When MnFeIn (Pnma, no. 62) is calculated with DFT-HSE06 (remark: doubtful: it relaxed to a cell whose proportions differ from the given one's by over 8%), the conventional cell volume (Z = 4) is 208.8 Å³. We ran DFT-PBEsol on Ca2TiO4 (P4122) and found that its conventional cell volume (28 atoms) is 374.7 Å³. We ran PET-OMAD-S (machine-learned potential) on MgZn₅O₆ (P31m, no. 157) and found that its conventional cell volume (12 atoms) is 141.9 Å³. When AcNiGe₂ (Cmcm, no. 63) is calculated with DFT-r2SCAN, the conventional cell volume (Z = 4) is 335.7 Å³. When As (R3m) is calculated with r2SCAN+rVV10, the conventional cell volume (hexagonal axes) is 1020 Å³ and the number of atoms in the cell is 45. We ran r2SCAN+D3(BJ)-ATM on YZn₂Ga₂ (I4/mmm, no. 139) and found that its conventional cell volume is 176.8 Å³ and its number of formula units Z is 2. We ran DFT-PBE on Fe₆Sn₄C (P6₃/mmc, no. 194) and found that its conventional cell volume (Z = 2) is 328.9 Å³ and its volume per atom is 14.95 Å³. We ran DFT-r2SCAN on copper(II) hydroxyfluoride (Pna2₁, no. 33) and found that its conventional cell volume (Z = 4) is 138.9 Å³. When LiNiPtO₄ (Imma, no. 74) is calculated with r2SCAN+U, the conventional cell volume is 295.7 Å³ and the number of formula units Z is 4. We ran DFT-r2SCAN on Na₂BrI (Imma, no. 74) and found that its conventional cell volume is 955.5 Å³, its number of formula units Z is 8 and its volume per atom is 29.86 Å³. When Ba₂SrHf₃O₉ (P4/mmm, no. 123) is calculated with DFT-PBE, the conventional cell volume (15 atoms) is 219.1 Å³. We ran DFT-r2SCAN on Zn₂CoO₃ (Imm2, no. 44) and found that its conventional cell volume is 141.1 Å³, its number of formula units Z is 2 and its volume per atom is 11.76 Å³. We ran DFT-r2SCAN on Mn₄ZnGa (P3m1, no. 156) and found that its conventional cell volume (Z = 1) is 86.70 Å³. We ran DFT-PBE on RuGa₂ (Fddd, no. 70) and found that its conventional cell volume (Z = 8) is 347.0 Å³. We ran r2SCAN+rVV10 on YCBr (C2/m, no. 12) and found that its conventional cell volume (12 atoms) is 257.3 Å³ and its volume per atom is 21.44 Å³. When LB4 (I4₁cd, no. 110) is calculated with HSE06+D3, the conventional cell volume is 906.9 Å³ and the number of atoms in the cell is 104. We ran rev-vdW-DF2 on AlAsSe (P2₁/m, no. 11) and found that its conventional cell volume is 158.7 Å³ and its number of atoms in the cell is 6. When ReGa2Ge (P21/c) is calculated with DFT-PBE, the conventional cell volume (16 atoms) is 299.5 Å³. We ran DFT-r2SCAN on lead(II) titanate (P2₁/m, no. 11) and found that its conventional cell volume is 152.8 Å³, its number of atoms in the cell is 10 and its volume per atom is 15.28 Å³. We ran PET-OMat-S (machine-learned potential) on InGa₂As₂Sb (P3m1, no. 156) and found that its conventional cell volume (Z = 1) is 167.4 Å³. When Cu₇Se₄ (C2/m, no. 12) is calculated with DFT-r2SCAN, the conventional cell volume is 784.5 Å³, the number of formula units Z is 4 and the volume per atom is 17.83 Å³. When Ba₁₄Mn₁₅GeO₃₅ (F23, no. 196) is calculated with r2SCAN+U, the conventional cell volume (260 atoms) is 4355 Å³. When Zr₃Sn₃Ta₂N₂ (Fmmm, no. 69) is calculated with PET-OMAD-S (machine-learned potential), the conventional cell volume is 717.1 Å³ and the number of atoms in the cell is 40. We ran r2SCAN+rVV10 on Yb₂Au₃Sn₂ (R3̄m, no. 166) and found that its conventional cell volume (hexagonal axes) is 917.7 Å³ and its number of atoms in the cell is 42. When MnZn₂Ga (P4/mmm, no. 123) is calculated with DFT-r2SCAN, the conventional cell volume (Z = 1) is 55.92 Å³. When Pb₂NbO₄ (I4/mmm, no. 139) is calculated with r2SCAN+rVV10, the conventional cell volume is 209.5 Å³ and the number of formula units Z is 2. We ran DFT-r2SCAN on BaNiGa₂ (Cmcm, no. 63) and found that its conventional cell volume (16 atoms) is 350.7 Å³. When KAg₂SbS₄ (I4̄2m, no. 121) is calculated with B3LYP, the conventional cell volume is 449.9 Å³ and the number of atoms in the cell is 16. We ran MACE-MPA-0 (machine-learned potential) on T′-phase samarium copper oxide and found that its conventional cell volume is 187.0 Å³ and its number of atoms in the cell is 14. We ran r2SCAN+rVV10 on NaLiZn₂Sb₂ (P4̄m2, no. 115) and found that its conventional cell volume is 128.6 Å³, its number of formula units Z is 1 and its volume per atom is 21.44 Å³. When InAl₃N₃Sb (Cm, no. 8) is calculated with DFT-PBEsol, the conventional cell volume is 251.7 Å³ and the number of atoms in the cell is 16. When dithallium selenide (P3̄m1, no. 164) is calculated with DFT-PBEsol, the conventional cell volume is 92.54 Å³ and the number of atoms in the cell is 3.